First-principles data

When monoclinic CuHgTlTe$_{3}$ (Cm, no. 8) is calculated with MACE-MPA-0 (machine-learned potential), the unit cell volume (12 atoms) is 405.5 Å³ and the volume per atom is 33.79 Å³.

We ran LDA on rhombohedral CrBr$_{3}$ and found that its unit cell volume (hexagonal axes) is 593.5 Å³, its number of atoms in the cell is 24 and its volume per atom is 24.73 Å³.

We ran r²SCAN on hexagonal Mg$_{2}$AuAl$_{3}$ (P6$_{3}$/mmc, no. 194) and found that its unit cell volume (Z = 2) is 212.4 Å³.

When tetragonal Sc$_{4}$Rh$_{3}$Pd (P4/mmm, no. 123) is calculated with r²SCAN, the unit cell volume (Z = 1) is 135.0 Å³.